Computed values

Task: estimate the r2SCAN meta-GGA result for ZnAuCoNb in P4mm.
Answer: volume of the conventional unit cell (Z = 1) 59.36 Å³

Task: estimate the PET-OMat-S (machine-learned potential) result for Nb3C2As in P6_3/mmc.
Answer: volume of the conventional unit cell (12 atoms) 162.0 Å³ and volume per atom 13.50 Å³

Task: estimate the GGA-PBE result for FePd3 in P63/mmc.
Answer: volume of the conventional unit cell (Z = 2) 117.7 Å³

Task: estimate the MS0 result for Zn2Ni2NbTi in P-3m1.
Answer: volume of the conventional unit cell (6 atoms) 79.40 Å³

Task: estimate the r²SCAN+D4 result for Bi2Ge2S5 in P-3m1.
Answer: volume of the conventional unit cell (9 atoms) 212.8 Å³

Task: estimate the r²SCAN+D4 result for rutile MgF2 in P4_2/mnm.
Answer: volume of the conventional unit cell (6 atoms) 64.65 Å³

Q: What does r2SCAN meta-GGA give for PtIrW2 in Cmmm?
A: The volume of the conventional unit cell is 121.0 Å³ and the number of atoms in the cell is 8.

Q: What does r2SCAN meta-GGA give for Al2RhFe in P4/mmm?
A: The volume of the conventional unit cell is 102.4 Å³ and the number of formula units Z is 2.

Q: What does GGA-PBEsol give for β-Nb2N?
A: The volume of the conventional unit cell is 118.7 Å³ and the number of atoms in the cell is 9.

Q: What does rSCAN give for AlMo2Sb3 in P-4m2?
A: The volume of the conventional unit cell (Z = 1) is 117.7 Å³.

Q: What does PET-OMat-S (machine-learned potential) give for GaP in Pa-3?
A: The volume of the conventional unit cell is 307.5 Å³, the number of formula units Z is 8 and the volume per atom is 19.22 Å³.

Q: What does HSE06 hybrid DFT give for AuRhAg2 in Cmmm (remark: doubtful)?
A: The volume of the conventional unit cell is 134.0 Å³ and the number of formula units Z is 2.

Q: What does GGA-PBEsol give for IrRu in R-3m?
A: The volume of the conventional unit cell (hexagonal axes) is 82.14 Å³ and the number of formula units Z is 3.

Task: estimate the AM05 result for InTi2N in R3m.
Answer: volume of the conventional unit cell (hexagonal axes, Z = 3) 169.3 Å³

Q: What does PET-OMat-S+D3(BJ) (machine-learned potential) give for Ge3Si3N8 in Imm2?
A: The volume of the conventional unit cell (28 atoms) is 255.1 Å³.

Q: What does GGA-PBEsol give for ScGaCu2S4 in I-4?
A: The volume of the conventional unit cell (16 atoms) is 308.6 Å³.

Task: estimate the PET-MAD-S 1.6 (machine-learned potential) result for InH2F in P4/mmm.
Answer: volume of the conventional unit cell 60.12 Å³, number of atoms in the cell 4 and volume per atom 15.03 Å³

Task: estimate the PBEsol+D3(BJ) result for cinnabar (HgS) in P3221.
Answer: volume of the conventional unit cell 129.1 Å³ and number of atoms in the cell 6

Task: estimate the r²SCAN+rVV10 result for TaMoRhPt in Pmmm.
Answer: volume of the conventional unit cell 61.03 Å³ and number of formula units Z 1

Task: estimate the MACE-MPA-0+D3(BJ) (machine-learned potential) result for PAsO4 in Pnma.
Answer: volume of the conventional unit cell 310.3 Å³ and number of atoms in the cell 24

Task: estimate the GGA-PBE result for Al2GaScN4 in P-42m.
Answer: volume of the conventional unit cell 95.70 Å³, number of formula units Z 1 and volume per atom 11.96 Å³

Q: What does vdW-DF give for CoLu2MgO6 in R-3?
A: The volume of the conventional unit cell (hexagonal axes, 30 atoms) is 337.0 Å³.

Task: estimate the r²SCAN+rVV10 result for Tl2CdTe4 in I-4.
Answer: volume of the conventional unit cell 503.2 Å³, number of atoms in the cell 14 and volume per atom 35.94 Å³

Q: What does PET-OMat-S (machine-learned potential) give for TiHf2NbSi4 in Pmmm?
A: The volume of the conventional unit cell is 132.4 Å³, the number of formula units Z is 1 and the volume per atom is 16.55 Å³.

Task: estimate the MACE-MPA-0 (machine-learned potential) result for Sn2Cu2Eu in C2/m.
Answer: volume of the conventional unit cell 221.4 Å³, number of atoms in the cell 10 and volume per atom 22.14 Å³

Task: estimate the LAK result for face-centered cubic Zr.
Answer: volume of the conventional unit cell (4 atoms) 99.48 Å³

Q: What does GGA-PBE give for AlB2-type NbB2 in P6/mmm?
A: The volume of the conventional unit cell is 28.13 Å³ and the number of atoms in the cell is 3.

Task: estimate the HSE12 result for MnMoAl in P4/nmm.
Answer: volume of the conventional unit cell (6 atoms) 80.25 Å³

Q: What does rVV10 give for C6H2Br2N2O in P2_12_12_1?
A: The volume of the conventional unit cell is 716.9 Å³ and the number of atoms in the cell is 52.

Q: What does GGA-PBEsol give for Sn3MgPbSe2Te3 in Amm2?
A: The volume of the conventional unit cell (Z = 4) is 1146 Å³.

Task: estimate the r2SCAN meta-GGA result for Zn2Ir2Ce in I4/mmm.
Answer: volume of the conventional unit cell 184.5 Å³, number of formula units Z 2 and volume per atom 18.45 Å³

Task: estimate the r²SCAN+D4 result for AuKCsCl in R3m.
Answer: volume of the conventional unit cell (hexagonal axes, 12 atoms) 464.2 Å³